Simulation summary

formula & symmetry & method & remark & formation energy [eV/atom] & lab value \\
\hline
BiSb5SeTe8 & Cm & PET-MAD-S 1.6+D3(BJ) (machine-learned potential) & - & -0.18 & - \\
B3AlN3As & Pmm2, no. 25 & r2SCAN & - & -0.69 & - \\
beta-FeB & Pnma & r2SCAN & - & -0.25 & formation enthalpy = -72.8 kJ/mol (orthorhombic, 298 K) \\
BaOsIrB2 & Fdd2, no. 43 & r2SCAN & - & -0.40 & - \\
CaAg6F8 & R-3 & r2SCAN & - & -1.71 & - \\
Pb4Se3Te & Cmmm, no. 65 & r2SCAN & - & -0.63 & - \\
LiCoBr2Cl & P-1 & r²SCAN+U & - & -1.20 & - \\
Mo3Ru3AgAl & Pmm2 & MACE-MPA-0 (machine-learned potential) & - & 0.14 & - \\
Sc12ZrAl3 & P4/mmm, no. 123 & r2SCAN & - & -0.17 & - \\
Li2Mg2Zr2Ir2Sn3 & P-3m1, no. 164 & r²SCANh & - & -0.55 & - \\
Rb2MgCdF6 & Fm-3m, no. 225 & vdW-DF-cx & - & -3.08 & - \\
Be2Si2SbP3 & C2, no. 5 & r2SCAN & - & -0.28 & - \\
LaPt3In3 & P63/m & r2SCAN & - & -0.76 & - \\
Zr2Ni6Rh & C2/m & r2SCAN & - & -0.41 & - \\
B27 titanium monosilicide & - & r2SCAN & - & -0.79 & formation enthalpy = -39.2 kcal/mol (orthorhombic) \\
NiGa3O3 & C2/m, no. 12 & r2SCAN & - & -1.51 & - \\
Fr2K2Br3Cl & Pm, no. 6 & r2SCAN & - & -2.08 & - \\
Y4AuAsSe2 & P2/m, no. 10 & LDA & doubtful: it includes the strain energy of another functional's geometry & -1.58 & - \\
Sc8FeGa3 & P6_3mc, no. 186 & r2SCAN & - & -0.42 & - \\
Ba2LaGaS5 & P-1, no. 2 & r²SCAN+rVV10 & - & -2.09 & - \\
Ba2Cu3RhF12 & R-3m & r2SCAN & - & -2.51 & - \\
V5Ir & Cmmm, no. 65 & SevenNet-0 (machine-learned potential) & - & -0.28 & - \\
Pb3Sn2Se4Te & R3m, no. 160 & PET-MAD-S 1.6 (machine-learned potential) & - & -0.54 & - \\
C21H19N3O4 & P1, no. 1 & r²SCAN+rVV10 & - & -0.17 & - \\